With r2SCAN meta-GGA, we obtain for Sc6Rh7Ga16 [Fm-3m] a stiffness coefficient c11 of 164 GPa, a stiffness coefficient c12 of 113 GPa and a stiffness coefficient c44 of 65.4 GPa.
Calculations on ZnIn2GeN4 [I-42m, no. 121] with HSE06 + spin-orbit coupling yield an undoped a-axis Seebeck coefficient at 900 K of -646 uV/K and a thermoelectric power of the undoped crystal parallel to the c axis at 900 K of -575 uV/K.
Calculations on cobalt hydroxychloride (Co2(OH)3Cl) [C2/m, no. 12] with r2SCAN+U (remark: without LO-TO splitting) yield a maximum zone-center phonon frequency (no LO-TO splitting) of 3722 cm^-1.
With r2SCAN with HSE06 band edges, we obtain for a missing Ho atom in huntite-type holmium aluminum borate (remark: 4f levels left out) a trap level Et − Ev (−2/−3) of 2.78 eV and a trap depth Ec − Et (−2/−3) of 4.74 eV.
With HSE06 hybrid DFT, we obtain for Cd2As2O7 [Fd-3m] a ΔEf of -1.16 eV per atom.
With r2SCAN meta-GGA, we obtain for Ti2Ni3Sn2 [R3m] a spectral reflectance R(λ) at 450 nm of 47 %, a spectral reflectance R(λ) at 550 nm of 46 %, a spectral reflectance R(λ) at 633 nm of 45 % and a spectral reflectance R(λ) at 650 nm of 46 %.
Calculations on Ba2Mg3H10 [C2/m, no. 12] with r2SCAN meta-GGA yield a max. phonon frequency of 1425 cm^-1, an average phonon frequency of 662 cm^-1, a Debye temperature from the mean phonon frequency of 1270 K, a largest frequency gap in the phonon band structure of 16 cm^-1, a zero-point energy correction of 123.1 meV per atom and a gravimetric heat capacity at constant volume (298 K) of 0.528 J g⁻¹ K⁻¹.
With HSE06 hybrid DFT, we obtain for RbRuCl6 [R-3m, no. 166] a calculated energy band gap of 1.57 eV.
With AM05, we obtain for ZrPd6Pt2 [Immm, no. 71] (remark: doubtful: it includes the strain energy of another functional's geometry) a ΔEf of -0.45 eV per atom.
Calculations on Nb2VRu [P4/mmm, no. 123] with r2SCAN meta-GGA yield an average Bader volume of Nb of 15.6 Å3, an average Bader volume of V of 12.6 Å3 and an average Bader volume of Ru of 19.0 Å3.
Calculations on YZnIn2 [C2/m, no. 12] with HSEsol+SOC yield a volume per atom of 21.7 Å³ per atom.
Calculations on Fr3Cl2F [P-3m1, no. 164] with HSE06 hybrid DFT yield a calculated Eg^dir of 5.78 eV, a calculated SOC-corrected band gap of 5.49 eV and a calculated minimum direct band gap with spin-orbit coupling of 5.66 eV.
With r2SCAN meta-GGA, we obtain for ZrCoRuSn [F-43m, no. 216] an unscreened intraband plasma energy of 2.99 eV, a solar-weighted absorptance of an optically thick sample of 53 %, a fraction of daylight transmitted by a 10-nm-thick film of 22 % and an average interband ε₂ between 800 and 2500 nm of 17.
With r2SCAN meta-GGA, we obtain for lithium hexafluoroaluminate (Li3AlF6) [Pna2_1, no. 33] an index of refraction for a-polarized light of 1.385, a refractive index nb (E ∥ b) of 1.391 and a refractive index nc (E ∥ c) of 1.394. In experiments on it, the refractive index is 1.3714.
Calculations on a (001) slab of tin monoxide (SnO) [Cmce, no. 64] (top layer Sn, then O, from the bulk band edges) with HSE06 hybrid DFT yield a surface electron affinity (EA) of 3.29 eV. In experiments on SnO (P4/nmm), the surface electron affinity is 3.8 eV (printed film about 4 nm thick, UPS).
With r2SCAN meta-GGA, we obtain for TaV2Sn [P4/mmm, no. 123] a tantalum 5d density of states at the Fermi energy per eV per tantalum atom of 0.25, a vanadium 3d density of states at the Fermi energy per eV per vanadium atom of 0.75, a tin 5s density of states at the Fermi energy per eV per tin atom of 0.036 and a tin 5p density of states at the Fermi energy per eV per tin atom of 0.11.
Calculations on a (100) slab of Fr2RbNbTe4 [I-42m, no. 121] (film thickness 18.4 Å) with HSEsol (remark: doubtful: the cells may differ in a second way, such as a distortion that only some of them made, so their differences needn't come from the stated change) yield a calculated direct gap Eg,dir of 1.823 eV.
Calculations on nowackiite (Cu6Zn3As4S12) with r2SCAN meta-GGA yield a bulk modulus B of 69 GPa.
With r2SCAN+rVV10, we obtain for LiTlHgF4 [P21/m] a CBM effective mass of 0.76 m_0.
With r2SCAN meta-GGA, we obtain for Ag2HgGeS4 [Pc, no. 7] an electron DOS effective mass of 0.14 m_0, an effective density of states in the conduction band at 300 K of 1.3e+18 per cm³, a gap to the next-higher conduction band of 1.25 eV, a mh of 1.2 m_0, a hole density-of-states effective mass of 1.3 m_0 and a valence band effective density of states Nv at 300 K of 3.9e+19 per cm³.
Calculations on AuAsO4 [C2/c] with r2SCAN meta-GGA yield a mean bond length at the As site for 4-fold coordination of 1.702 Å.
With r2SCAN+rVV10, we obtain for Ba2CdS2I2 [I4/mmm, no. 139] a hull distance of 14 meV per atom, an atomisation energy per atom of 3.94 eV per atom, a volumetric mass density of 5.08 g/cc and a formation energy with SOC of -1.817 eV per atom.
Calculations on Cu2HfTe3 [C2/m] with r2SCAN meta-GGA yield a copper 3d occupation number per atom of 9.8, a Cu 3d-band center vs. VBM (occupied states) of -2.96 eV, a hafnium 5d occupation number per atom of 3.0, a tellurium 5s occupation number per atom of 1.8, a Te 5s-band center vs. VBM (occupied states) of -11.77 eV and a tellurium 5p occupation number per atom of 4.5.
Calculations on amorphous Ta60Nb30Y10 oxide with r2SCAN+rVV10 (remark: a learned potential made the glass) yield a site-averaged Nb Born charge of 5.95 e, a site-averaged O Born charge of -2.45 e, a site-averaged Ta Born charge of 6.19 e and a site-averaged Y Born charge of 4.26 e.
With r2SCAN+rVV10, we obtain for SrAgTe2 [I4/mmm] a wavelength at the reflectance minimum of 610 nm and a reflectivity at the dip of 16 %.
With r2SCAN+rVV10 and r2SCAN, we obtain for boron nitride (BN) [P-6m2, no. 187] a wavenumber ν̃ of the most intense IR line of 1371 cm^-1, an IR intensity of the most intense mode of 1992 km/mol, a total IR intensity of 2446 km/mol and a highest polar longitudinal optical phonon frequency of 1622 cm^-1. In experiments on BN (zincblende, F-43m), the zone-centre LO phonon is 161.7 meV, or 1304 cm⁻¹.
Calculations on a neutral missing F atom in potassium hexafluoroiridate(IV) (K2IrF6) [P-3m1, no. 164] (27-atom supercell, referenced to the pure elements) with HSE06 hybrid DFT (remark: doubtful: it includes the strain energy of another functional's geometry) yield an E_f of 3.78 eV.
Calculations on IrPd4Zn5 [P4/mmm, no. 123] with r2SCAN meta-GGA yield a g(EF) of 0.26 per eV per atom.
With r2SCAN meta-GGA, we obtain for B2 FeCo [Pm-3m] an average self-force constant of Fe of 193 N/m and an average self-force constant of Co of 196 N/m.
With HSE06 hybrid DFT, we obtain for BaTiMnAs2O [Pmmm] (remark: doubtful) a wavenumber of the lowest-lying optical phonon at the Brillouin zone centre (negative if imaginary) of 67.22 cm^-1.
With r2SCAN meta-GGA, we obtain for Ti4InC2Sb [P-6m2, no. 187] a real relative permittivity (n² − k²) at 633 nm of -3.0 and an imaginary part of the dielectric function at 633 nm of 18.
Calculations on Ag2NiCu [P4/mmm, no. 123] with DFT (PBEsol) yield a ΔEf of 0.18 eV per atom.